Computed values

Calculations on FrCeZnTe3 (Cmcm) with r2SCAN+rVV10 yield an energy above hull (E_hull) of 0.0 meV atom⁻¹, a crystallographic density Dx of 5.84 g/cc and an E_form (SOC) of -1.281 eV atom⁻¹.
With r2SCAN meta-GGA, we obtain for KCo2Se3 (P21/m) an energy above hull (E_hull) of 49 meV atom⁻¹, a cohesive energy of 3.56 eV atom⁻¹ and a crystallographic density Dx of 4.95 g/cc.
With r2SCAN+rVV10, we obtain for Sr2CdAsP (No. 36) an energy above hull (E_hull) of 7 meV atom⁻¹, a cohesive energy of 3.48 eV atom⁻¹ and a crystallographic density Dx of 4.75 g/cc.
With r2SCAN meta-GGA, we obtain for Na2CuAlF7 (No. 74) an energy above hull (E_hull) of 19 meV atom⁻¹, a cohesive energy of 4.45 eV atom⁻¹ and a crystallographic density Dx of 3.44 g/cc.
With r2SCAN+rVV10, we obtain for Cs2LiAuCl6 (No. 139) an energy above hull (E_hull) of 14 meV atom⁻¹, a cohesive energy of 3.09 eV atom⁻¹, a crystallographic density Dx of 4.07 g/cc and an E_form (SOC) of -1.610 eV atom⁻¹.
With r2SCAN+U, we obtain for Na4CrV3O8 (No. 12) an energy above hull (E_hull) of 5 meV atom⁻¹ and a crystallographic density Dx of 4.24 g/cc.
With r2SCAN meta-GGA, we obtain for FrClO4 (No. 137) an energy above hull (E_hull) of 21 meV atom⁻¹, a crystallographic density Dx of 4.17 g/cc and an E_form (SOC) of -0.719 eV atom⁻¹.
With r2SCAN+rVV10, we obtain for KPaI6 (No. 12) an energy above hull (E_hull) of 0.0 meV atom⁻¹, a cohesive energy of 3.26 eV atom⁻¹, a crystallographic density Dx of 4.60 g/cc and an E_form (SOC) of -1.204 eV atom⁻¹.
With r2SCAN meta-GGA, we obtain for CsH3P2O7·H2O (No. 2) an energy above hull (E_hull) of 20 meV atom⁻¹, a cohesive energy of 4.40 eV atom⁻¹ and a crystallographic density Dx of 2.77 g/cc.
In experiments on Sc2W3O12 (Pbcn), the density is 4.49 g/cm³ and the formation enthalpy is -4657 kJ/mol. Calculations on Sc2W3O12 (scandium tungstate) (No. 13) with r2SCAN meta-GGA yield an energy above hull (E_hull) of 23 meV atom⁻¹, a cohesive energy of 6.66 eV atom⁻¹, a crystallographic density Dx of 6.75 g/cc and an E_form (SOC) of -2.761 eV atom⁻¹.
As measured, Ag5SbS4 (Cmc21) has a density of 6.26 g/cm³ (stephanite, from specific gravity). With r2SCAN meta-GGA, we obtain for stephanite (Ag5SbS4) an energy above hull (E_hull) of 8 meV atom⁻¹, a cohesive energy of 3.05 eV atom⁻¹, a crystallographic density Dx of 6.17 g/cc and an E_form (SOC) of -0.178 eV atom⁻¹.
With r2SCAN+rVV10, we obtain for CaMgSbI (No. 166) an energy above hull (E_hull) of 7 meV atom⁻¹, a cohesive energy of 3.31 eV atom⁻¹, a crystallographic density Dx of 3.93 g/cc and an E_form (SOC) of -1.229 eV atom⁻¹.
Calculations on RbTiF4 (No. 63) with r2SCAN+U yield an energy above hull (E_hull) of 0.0 meV atom⁻¹ and a crystallographic density Dx of 3.40 g/cc.
With r2SCAN meta-GGA, we obtain for Ba5Re3O15F (P63cm) an energy above hull (E_hull) of 0.0 meV atom⁻¹, a cohesive energy of 5.82 eV atom⁻¹, a crystallographic density Dx of 6.21 g/cc and an E_form (SOC) of -2.630 eV atom⁻¹.
Calculations on LiAcZr2N4 (Cmcm) with r2SCAN meta-GGA yield an energy above hull (E_hull) of 0.0 meV atom⁻¹, a cohesive energy of 6.09 eV atom⁻¹, a crystallographic density Dx of 7.52 g/cc and an E_form (SOC) of -1.635 eV atom⁻¹.
With r2SCAN+rVV10, we obtain for CsCePo2 (No. 166) (remark: Three compounds that might be among its lowest competing phases, Cs3Ce11Po18 (structure by analogy, space group C2/m, with 32 atoms in its primitive cell), CsCe3Po5 (structure by analogy, space group Pnma, with 36 atoms in its primitive cell) and Ce10Po19 (structure by analogy, space group P4_2/n, with 58 atoms in its primitive cell), went uncalculated, so the energy above the hull may be too low) an energy above hull (E_hull) of 0.0 meV atom⁻¹.
With r2SCAN+rVV10, we obtain for CeCdCl6 (No. 12) an energy above hull (E_hull) of 54 meV atom⁻¹, a cohesive energy of 3.61 eV atom⁻¹ and a crystallographic density Dx of 3.50 g/cc.
With r2SCAN+U, we obtain for Tl2PbNiF6 (Pmmn) an energy above hull (E_hull) of 36 meV atom⁻¹, a crystallographic density Dx of 7.61 g/cc and an E_form (SOC) of -2.134 eV atom⁻¹.
With r2SCAN+rVV10, we obtain for ordered Hg0.25Cd0.75Cl2 (No. 166) an energy above hull (E_hull) of 8 meV atom⁻¹, a cohesive energy of 2.54 eV atom⁻¹, a crystallographic density Dx of 4.57 g/cc and an E_form (SOC) of -1.270 eV atom⁻¹.
Calculations on Rb3AuBrCl (No. 11) with r2SCAN+rVV10 yield an energy above hull (E_hull) of 92 meV atom⁻¹, a cohesive energy of 2.93 eV atom⁻¹, a crystallographic density Dx of 4.08 g/cc and an E_form (SOC) of -1.393 eV atom⁻¹.
Calculations on C24H24N2O12 (No. 2) with r2SCAN+rVV10 yield an energy above hull (E_hull) of 185 meV atom⁻¹, a cohesive energy of 5.04 eV atom⁻¹ and a crystallographic density Dx of 1.69 g/cc.
Experimentally, SrCdGeS4 (Ama2) has a density of 3.908 g/cm³ (orthorhombic, X-ray density). Calculations on SrCdGeS4 (No. 40) with r2SCAN+rVV10 yield an energy above hull (E_hull) of 0.0 meV atom⁻¹, a cohesive energy of 3.98 eV atom⁻¹ and a crystallographic density Dx of 3.92 g/cc.
Calculations on BaZn2(BO3)2 (No. 2) with r2SCAN meta-GGA yield an energy above hull (E_hull) of 38 meV atom⁻¹, a cohesive energy of 5.53 eV atom⁻¹ and a crystallographic density Dx of 4.34 g/cc.
Calculations on K4PuO4 (No. 2) with r2SCAN+rVV10 yield an energy above hull (E_hull) of 26 meV atom⁻¹, a cohesive energy of 4.20 eV atom⁻¹ and a crystallographic density Dx of 3.49 g/cc.